Simulation summary

crystal, symmetry, case, theory, result, experiment
rhombohedral InAl₂B₂As₅, R3m, -, r2SCAN, cell parameter a 3.819 angstrom; c 48.08 angstrom; D_calc 4.635 g/cm³; mean distance to the closest neighbouring atom 2.262 angstrom; distance from arsenic to the closest atom in its first coordination shell 2.074 angstrom; largest As–ligand distance in the first coordination shell 2.525 angstrom, -
orthorhombic ordered Ge₀.₅Si₂.₅C, Amm2, -, vdW-DF3-opt2, DOS within ~0.2 eV of E_F 0.105 states/eV per atom, -
TiMn4Sn, F-43m, -, r2SCAN, V_zz(Ti) -1.46 ×10²¹ V/m²; (V_xx − V_yy)/V_zz at the Ti site 0.00; magnitude of e²qQ/h at the Ti site 8.70 MHz; highest Ti NQR frequency 1.87 MHz; V_zz(Mn) -5.12 ×10²¹ V/m²; (V_xx − V_yy)/V_zz at the Mn site 0.52, -
zinc-blende GaP, -, "Geᵢ diffusion, neutral", RPA+ on HSE06's orbitals, E_mig for diffusion in three dimensions 0.92 eV, -
Cs4HfTe4, I-42m, -, r2SCAN+rVV10 shifted to the HSE06 gap, refractive index perpendicular to the c axis at 589 nm 2.23; refractive index along the c axis at 589 nm 2.24, -
orthorhombic Ca₂MgAs₂, Cmc2₁, "arsenic vacancy, Wyck. 4a, frac. coords. 0 0.18 0.75, most defect-favoring growth limit", r2SCAN+rVV10 with HSE06 band edges, defect formation energy at the valence band maximum (q = +2) -0.38 eV; defect formation energy at the valence band maximum (q = +1) -0.07 eV; defect formation energy at the valence band maximum (q = 0) 1.60 eV; defect formation energy at the valence band maximum (q = -1) 3.49 eV; defect formation energy at the valence band maximum (q = -2) 6.00 eV, -
Be3Al2Si6O18, P6/mcc, -, revPBE+D3, K_0 172 GPa, "bulk modulus 181 GPa (beryl, 298 K, adiabatic, Voigt-Reuss-Hill average)"
tetragonal KZn₄P₂As, P4/mmm, using the RbZn₄P₂As cell parameters, PBEsol, lowest zone-center optical phonon frequency (negative if imaginary) -38.95 cm⁻¹, -
triclinic MgV₂O₄, P1, -, r2SCAN+U, E above hull 15 meV atom⁻¹; D_calc 4.22 g/cm³, "MgV2O4 (spinel, Fd-3m): density 4.246 g/cm³ (X-ray density)"
monoclinic Ag₂SiSe₃, Cc, -, HSE06, theoretical direct band gap 2.19 eV; theoretical band gap including spin-orbit coupling 1.98 eV, -
α-cristobalite GeO2, P41212, -2% uniaxial strain along [100], HSE06+BSE, binding energy of the lowest Q = 0 exciton 0.978 eV; refractive index n at 589 nm with electron-hole interaction 1.752, unstrained GeO2 (amorphous): refractive index 1.6
orthorhombic AgC₆F₅, Cmcm, n-type conduction, r2SCAN+SOC, thermopower at 300 K for a doping level of 1e+18 cm⁻³ -701 μV/K; thermopower at 300 K for a doping level of 1e+19 cm⁻³ -503 μV/K; thermopower at 300 K for a doping level of 1e+20 cm⁻³ -306 μV/K; thermopower at 300 K for a doping level of 1e+21 cm⁻³ -115 μV/K, -